Simulation summary

GFN1-xTB (tight binding) run on wurtzite SiGe (P63mc) finished: unit cell volume = 92.63 Å³, number of formula units Z = 2
r²SCAN run on Nb5PdPt4 (P4/mmm) finished: unit cell volume = 161.5 Å³, number of atoms in the cell = 10
MS1 run on TiTa2Mn (P4/mmm, #123) finished: unit cell volume (4 atoms) = 62.39 Å³
MACE-MPA-0+D3(BJ) (machine-learned potential) run on GaAlSb2 (Cm, #8) finished: unit cell volume (24 atoms) = 690.0 Å³, volume per atom = 28.75 Å³
r²SCAN run on Sc3ZrN (P4/nmm, #129) finished: unit cell volume (Z = 2) = 189.1 Å³
r²SCAN+rVV10 run on MnRhZr2Te2 (P-4m2) finished: unit cell volume (Z = 1) = 118.3 Å³
MACE-MPA-0 (machine-learned potential) run on Ru2P (diruthenium phosphide) (Fm-3m, #225) finished: unit cell volume (Z = 4) = 171.7 Å³
Stillinger-Weber (force field) run on HgZnSTe (R3m) finished: unit cell volume (hexagonal axes) = 312.0 Å³, number of atoms in the cell = 12
r²SCAN+rVV10 run on Lu2MgPo4 (P2/m) finished: unit cell volume = 230.2 Å³, number of formula units Z = 1, volume per atom = 32.89 Å³
r²SCAN run on SrCu2SiS4 (I-42m) finished: unit cell volume = 315.7 Å³, number of formula units Z = 2
HSE run on Ag4Ge2S4TeSe (Cm) finished: unit cell volume = 593.2 Å³, number of formula units Z = 2, volume per atom = 24.72 Å³
r²SCAN run on rutile NbO2 (P42/mnm) finished: unit cell volume = 70.63 Å³, number of formula units Z = 2
r²SCAN+D3(BJ) run on HfZrTiS6 (R3, #146) finished: unit cell volume (hexagonal axes) = 575.3 Å³, number of formula units Z = 3
HSE06+D3(BJ) run on HgGaI4 (P-1, #2) finished: unit cell volume = 440.1 Å³, number of atoms in the cell = 12
r²SCAN run on Sr5CaPb3 (Imm2) finished: unit cell volume (Z = 2) = 763.7 Å³
r²SCAN run on Hg5Se2Te3 (I-4m2) finished: unit cell volume = 663.4 Å³, number of formula units Z = 2
r²SCAN run on Au4Sn2BiSb (I-4m2, #119) finished: unit cell volume (16 atoms) = 379.9 Å³
MACE-MPA-0 (machine-learned potential) run on BaHf3O6 (P4/mmm, #123) finished: unit cell volume = 142.9 Å³, number of formula units Z = 1
r²SCAN run on FeNiSi (P63/mmc) finished: unit cell volume (6 atoms) = 66.96 Å³, volume per atom = 11.16 Å³
rev-vdW-DF2 run on Sn8C7Ge (P3m1) finished: unit cell volume (Z = 1) = 281.0 Å³
r²SCAN+rVV10 run on InAuPdBi (F-43m) finished: unit cell volume = 337.8 Å³, number of atoms in the cell = 16
MACE-MPA-0+D3(BJ) (machine-learned potential) run on K5SrCaP3 (I-4m2, #119) finished: unit cell volume = 605.3 Å³, number of formula units Z = 2, volume per atom = 30.26 Å³
GGA-PBEsol run on Ca2CoCuN2 (Pmmm, #47) finished: unit cell volume (6 atoms) = 87.75 Å³
HSE run on Cd4Bi2O (I4/mmm) finished: unit cell volume = 335.2 Å³, number of atoms in the cell = 14